When Rb2LiGdI6 (Fm-3m) is calculated with r2SCAN+rVV10, the enthalpy of formation is -1.58 eV/atom.
We ran DFT-PBEsol on TiW2Mn (P4/nmm) and found that its near-Fermi-level density of states (DOS, window half-width ≈ 0.4 eV) is 0.605 states/eV per atom.
When Li on the Mg site (Li_{Mg}) in monoclinic Mg₂Ge₃O₈ (C2/m) is calculated with r2SCAN with HSE06 band edges (remark: further charges may be stable), the unpaired-spin count for q = 0 is 1 and the unpaired-spin count for q = -1 is 0.00.
When the random-alloy phase of NiCu₀.₅Mn₀.₅F₆ (R3̄) is calculated with r2SCAN+U, the mean Mn–F NN distance is 1.82 Å and the mean Cu–F NN distance is 1.88 Å.
When N on the O site (N_{O}) in monoclinic CaTiSiO₅ (C2/c) (8f (0.1, 0.21, 0.62)) is calculated with r2SCAN with HSE06 band edges (remark: further charges may be stable), the (2+/3+) triple donor level above the valence band is 1.17 eV, the (2+/3+) triple donor level below the conduction band is 3.52 eV, the (-/2+) transition level above the valence band is 2.04 eV and the (-/2+) transition level below the conduction band is 2.65 eV.
When tetragonal Zr₁₂TaIn₃ (P4/mmm) is calculated with DFT-r2SCAN, the absorption cross section per particle volume (C_abs/V) for a small sphere immersed in water, 400 to 700 nm is 15 μm²/μm³ and the absorption cross section per particle volume (C_abs/V) for a small sphere immersed in water, 700 to 1350 nm is 4.3 μm²/μm³.
When hexagonal TaWGe (P6̄2m) is calculated with DFT-HSE06, the enthalpy of formation is -0.21 eV/atom.
We ran r2SCAN+rVV10 with HSE06 band edges on a S-site vacancy (V_{S}) in orthorhombic CsSmSiS₄ (P2₁2₁2₁) (4a position with (x, y, z) = (0.11, 0.25, 0.85)) and found that its emission FWHM at 300 K for electron capture in charge state +1 is 0.57 eV.
We ran DFT-r2SCAN on the (3 1 0) surface plane of tetragonal Nb₄VS₄ (I4/m) and found that its E_vac − EF is 3.87 eV.
We ran PBEsol+DMFT on TiSb3P (Pm) (+2% uniaxial strain along [010]) and found that its largest local d moment surviving at long times in the paramagnet is 0.332 μ_B, its largest equal-time local magnetic moment of any d shell is 1.668 μ_B and its quasiparticle mass enhancement is 1.214.
When triclinic Rb₂Ni(H₂P₂O₇)₂·2H₂O (P1̄) is calculated with r2SCAN+U, the net magnetic moment μ is 0.06 Bohr magnetons per atom.
We ran r2SCAN with HSE06 band edges on Pd2Si on AlGaSb2(110) (remark: this method failed a lab check: a barrier's change between two contacts on one III–V crystal; this method failed a lab check: a barrier's change between two nitrides or other such compounds on Si or Ge) and found that its ΦBn is 0.49 eV and its ΦBp is 0.36 eV.
We ran r2SCAN+U on monoclinic Cs₅Ce₂Cl₁₂ (C2/m) and found that its V/N is 36.3 Å³/atom.
When hexagonal Mo₃GaC₂ (P6₃/mmc) is calculated with GAM, the V/N is 12.2 Å³/atom.
When a Mg-site vacancy (V_{Mg}) in orthorhombic Ca₃MgO₄ (Cmmm) is calculated with DFT-HSE06 (remark: further charges may be stable), the (+/2+) double donor level above the valence band is 0.33 eV, the (+/2+) double donor level below the conduction band is 5.28 eV, the (-/+) transition level above the valence band is 0.59 eV, the (-/+) transition level below the conduction band is 5.02 eV, the (2-/-) double acceptor level above the valence band is 0.78 eV and the (2-/-) double acceptor level below the conduction band is 4.83 eV.
We ran DFT-PBEsol on trigonal Ca₂MgO₃ (P3̄m1) and found that its static k value is 14.5.